Simulation summary

Q: What does DFT-HSE06 give for F on O's site in Li6Ho(BO3)3 (P21/c) (site 4e at 0.41 0.55 0.32) (remark: 4f levels left out)?
A: The transition level above valence band (+1/-1) is 4.98 eV and the transition level below conduction band (+1/-1) is 1.61 eV.

Task: estimate the r2SCAN with HSE06 band edges result for a nitrogen interstitial in Sr2NbN3 (C2/c) (remark: further charges may be stable).
Answer: transition level above valence band (+3/+1) 0.34 eV, transition level below conduction band (+3/+1) 3.02 eV, transition level above valence band (+1/0) 1.10 eV, transition level below conduction band (+1/0) 2.26 eV, transition level above valence band (0/-1) 2.25 eV and transition level below conduction band (0/-1) 1.11 eV

Task: estimate the DFT-HSE06 result for interstitial I in Na2PbI4 (Cmmm).
Answer: transition level above valence band (+1/0) 1.33 eV, transition level below conduction band (+1/0) 2.24 eV, transition level above valence band (0/-1) 2.22 eV and transition level below conduction band (0/-1) 1.34 eV

Task: estimate the r2SCAN with HSE06 band edges result for a sulfur interstitial in Na6MgS4 (P63mc).
Answer: transition level above valence band (+2/+1) 0.25 eV, transition level below conduction band (+2/+1) 3.31 eV, transition level above valence band (+1/0) 0.58 eV, transition level below conduction band (+1/0) 2.98 eV, transition level above valence band (0/-1) 2.52 eV and transition level below conduction band (0/-1) 1.04 eV

Q: What does r2SCAN+rVV10 with HSE06 band edges give for substitutional sulfur on the phosphorus site in NaP15 (P-1) (site 2i at 0.11 0.91 0.35)?
A: The transition level above valence band (+1/0) is 1.52 eV, the transition level below conduction band (+1/0) is 0.52 eV, the transition level above valence band (0/-1) is 1.71 eV and the transition level below conduction band (0/-1) is 0.33 eV.

Q: What does r2SCAN with HSE06 band edges give for an oxygen-on-fluorine antisite defect in BiB2O4F (P32)?
A: The transition level above valence band (0/-1) is 1.66 eV and the transition level below conduction band (0/-1) is 4.29 eV.

Task: estimate the r2SCAN with HSE06 band edges result for As on S's site in Cu3PS4 (Pmn21) (site 4b at 0.24 0.67 0.62).
Answer: transition level above valence band (0/-1) 0.33 eV and transition level below conduction band (0/-1) 1.91 eV

Q: What does r2SCAN with HSE06 band edges give for substitutional fluorine on the oxygen site in strontium metasilicate (P-1) (site 2i at 0.13 0.6 0.06)?
A: The transition level above valence band (+1/-1) is 5.03 eV and the transition level below conduction band (+1/-1) is 1.16 eV.

Task: estimate the DFT-HSE06 result for interstitial Cl in amorphous ZrSiO4 (mean over sites) (remark: this method failed its lab check; a learned potential made the glass).
Answer: transition level above valence band (+1/0) 2.38 eV, transition level below conduction band (+1/0) 3.18 eV, transition level above valence band (0/-1) 1.57 eV, transition level below conduction band (0/-1) 4.00 eV, transition level above valence band (+1/-1) 1.98 eV and transition level below conduction band (+1/-1) 3.59 eV

Q: What does r2SCAN with HSE06 band edges give for an indium vacancy in silver indium sulfide (R-3m) (remark: further charges may be stable)?
A: The transition level above valence band (+1/-1) is 0.53 eV, the transition level below conduction band (+1/-1) is 0.38 eV, the transition level above valence band (-1/-3) is 0.57 eV and the transition level below conduction band (-1/-3) is 0.34 eV.

Q: What does r2SCAN with HSE06 band edges give for an aluminum-on-calcium antisite defect in Ca4Al2Si2O11 (C2) (site 4c at 0.24 0.51 0.22)?
A: The transition level above valence band (+1/0) is 5.15 eV, the transition level below conduction band (+1/0) is 1.42 eV, the transition level above valence band (0/-1) is 5.44 eV and the transition level below conduction band (0/-1) is 1.13 eV.

Task: estimate the DFT-r2SCAN result for substitutional aluminum on the tin site in tetragonal rutile tin dioxide.
Answer: transition level above valence band (+1/0) -0.17 eV and transition level above valence band (0/-1) 0.20 eV

Task: estimate the DD-RSH-CAM result for interstitial hydrogen in RbTmO2 (R-3m) (remark: 4f levels left out).
Answer: transition level above valence band (+1/-1) 4.90 eV and transition level below conduction band (+1/-1) 1.90 eV

Q: What does r2SCAN with HSE06 band edges give for In vacancy in SrIn2O4 (Pnma) (site 4c at 0.07 0.25 0.39) (remark: further charges may be stable)?
A: The transition level above valence band (-2/-3) is 2.16 eV and the transition level below conduction band (-2/-3) is 1.31 eV.

Q: What does r2SCAN with HSE06 band edges give for a silicon vacancy in BeAl2SiN4 (I-42m)?
A: The transition level above valence band (-3/-4) is 4.57 eV and the transition level below conduction band (-3/-4) is 0.12 eV.

Task: estimate the r2SCAN with HSE06 band edges result for an aluminum-on-silicon antisite defect in grossular garnet Ca3Al2Si3O12 (remark: further charges may be stable).
Answer: transition level above valence band (0/-1) 1.74 eV and transition level below conduction band (0/-1) 5.32 eV

Task: estimate the DD-RSH-CAM result for Li on Mg's site in BaCaMgSbP (Cmc21).
Answer: transition level above valence band (0/-1) 0.04 eV and transition level below conduction band (0/-1) 1.39 eV

Q: What does DD-RSH-CAM give for substitutional indium on the silicon site in β-silicon nitride (remark: further charges may be stable)?
A: The transition level above valence band (0/-1) is 1.44 eV and the transition level below conduction band (0/-1) is 5.48 eV.

Task: estimate the r2SCAN with HSE06 band edges result for a gallium vacancy in Ca2BiGaO6 (P21/c) (remark: further charges may be stable).
Answer: transition level above valence band (+1/-3) 1.71 eV and transition level below conduction band (+1/-3) 1.03 eV

Task: estimate the r2SCAN with HSE06 band edges result for interstitial hydrogen in CaAgP (P-62m).
Answer: transition level above valence band (+1/0) 0.15 eV and transition level below conduction band (+1/0) 0.01 eV

Task: estimate the DFT-r2SCAN result for the copper-sulfur pair (Cu_i–S_O) in low quartz (silica) (remark: S_O–Cu_i(+2) is lower with its parts further apart).
Answer: transition level above valence band (+2/+1) 0.53 eV

Task: estimate the DFT-HSE06 result for interstitial hydrogen in SbAsSe3 (Pnma) (remark: further charges may be stable).
Answer: transition level above valence band (+1/-1) 0.90 eV and transition level below conduction band (+1/-1) 0.03 eV

Task: estimate the DFT-HSE06 result for substitutional magnesium on the copper site in Cu2HgSnSeS3 (Cm) (remark: further charges may be stable).
Answer: transition level above valence band (+1/0) 0.62 eV and transition level below conduction band (+1/0) 0.00 eV

Task: estimate the DFT-HSE06 result for substitutional chromium on the hafnium site in Hf3O3N2 (Cmcm) (site 8f at 0 0.14 0.56).
Answer: transition level above valence band (-1/-2) 3.43 eV and transition level below conduction band (-1/-2) 1.15 eV